Simulation summary

| crystal | space group | method | remark | result |
|---|---|---|---|---|
| trigonal Nb₃TeIBr₃Cl₃ | P3m1, no. 156 | r2SCAN+rVV10 | - | unit cell volume 296.4 Å³; number of formula units Z 1 |
| trigonal TaNb₃N₄ | P3m1, no. 156 | PBEsol | - | cell volume V 102.7 Å³; number of formula units Z 1 |
| VPd3 | P63/mmc | HSE06 | doubtful | cell volume V (8 atoms) 118.5 Å³; volume per atom 14.81 Å³ |
| rhombohedral ordered Si₀.₅Ge₀.₂₅Sn₀.₂₅ | R3m, no. 160 | PET-MAD-S 1.6 (machine-learned potential) | - | conventional cell volume (hexagonal axes, 12 atoms) 289.8 Å³ |
| C3H2F6O4S2 | P21 | r2SCAN+D3(BJ) | - | unit cell volume 420.7 Å³; number of formula units Z 2 |
| Mg3P2 | Ia-3 | r2SCAN+rVV10 | - | unit cell volume 1722 Å³; number of formula units Z 16 |
| tetragonal AuInSe₂ | I4/mcm, no. 140 | RPBE | - | cell volume 404.0 Å³; number of atoms in the cell 16 |
| orthorhombic In₂Ga₂As₃Sb | Amm2, no. 38 | PBEsol | - | unit-cell volume 429.6 Å³; number of formula units Z 2 |
| tetragonal CoAlSi | P4/nmm, no. 129 | r2SCAN | - | cell volume 81.84 Å³; number of atoms in the cell 6 |
| trigonal Ca₂BiCl | P3m1, no. 156 | LDA | - | cell volume (4 atoms) 131.2 Å³; volume per atom 32.80 Å³ |
| orthorhombic ZnInNO | Pmc2₁, no. 26 | PBEsol | - | conventional cell volume (Z = 2) 109.5 Å³; volume per atom 13.68 Å³ |
| monoclinic ordered CuInTe₀.₅S₁.₅ | C2, no. 5 | PET-OMAD-S (machine-learned potential) | - | volume of the unit cell 363.4 Å³; number of atoms in the cell 16 |
| cubic Cs₂TlBiI₆ | Fm3̄m, no. 225 | SevenNet-l3i5 (machine-learned potential) | - | conventional cell volume (40 atoms) 2108 Å³ |
| triclinic HgCd₂PuO₆ | P1, no. 1 | r2SCAN+U | - | volume of the unit cell 148.8 Å³; number of formula units Z 1 |
| trigonal Sc₆Ni₂Pd | P3̄m1, no. 164 | r2SCAN | - | cell volume V (72 atoms) 1362 Å³; volume per atom 18.91 Å³ |
| layered perovskite Sr2RuO4 | I4/mmm | r2SCAN+rVV10 | - | unit cell volume 189.8 Å³; number of formula units Z 2; volume per atom 13.56 Å³ |
| SnIn4Te7 | P-3m1 | LDA | - | unit-cell volume (12 atoms) 355.5 Å³ |
| Hf3Ni2Zn9 | Immm | PBEsol | - | unit-cell volume 411.1 Å³; number of atoms in the cell 28 |
| hexagonal CaAg₅ | P6/mmm, no. 191 | PBEsol | - | volume of the conventional unit cell 120.6 Å³; number of formula units Z 1 |
| LaNiSn | P-62m | r2SCAN | - | volume of the unit cell (Z = 3) 199.1 Å³ |
| Cd2Ta3O8 | C2/m | r2SCAN | - | unit cell volume 346.9 Å³; number of formula units Z 2 |
| orthorhombic InGa₂P₃ | C222₁, no. 20 | GFN1-xTB (tight binding) | - | volume of the unit cell 561.3 Å³; number of atoms in the cell 24 |
| rhombohedral Tb₂RhAl₃ | R3̄m, no. 166 | r2SCAN | - | volume of the unit cell (hexagonal axes) 343.4 Å³; number of atoms in the cell 18 |
| tetragonal MgZnBiSbN₄ | I4̄m2, no. 119 | MACE-MPA-0 (machine-learned potential) | - | volume of the conventional unit cell (Z = 2) 209.9 Å³ |
| monoclinic Rb₄Pd₃Ni₃S₈ | C2, no. 5 | r2SCAN | - | volume of the unit cell 854.6 Å³; number of atoms in the cell 36 |
| SiO2 | Ima2 | non-SCC DFTB (tight binding) | - | cell volume (24 atoms) 402.5 Å³ |
| rhombohedral Na₄BaAs₂ | R3̄m, no. 166 | r2SCAN | - | unit cell volume (hexagonal axes, 21 atoms) 565.9 Å³ |
| tetragonal Nb₂Cr | I4/mcm, no. 140 | OFR2 | - | unit-cell volume (Z = 4) 193.2 Å³ |
| hexagonal gadolinium trihydride | P3̄c1, no. 165 | r2SCAN | - | conventional cell volume 239.8 Å³; number of formula units Z 6 |
| Ra2NiWO6 | Fm-3m | r2SCAN+U | - | unit-cell volume 553.6 Å³; number of formula units Z 4 |
| CoMnSe2 | P-3m1 | r2SCAN+rVV10 | - | unit cell volume 72.48 Å³; number of formula units Z 1; volume per atom 18.12 Å³ |
| monoclinic TaMoGe₂Si₂ | Cm, no. 8 | PET-OMAD-S (machine-learned potential) | - | unit cell volume (Z = 2) 175.1 Å³ |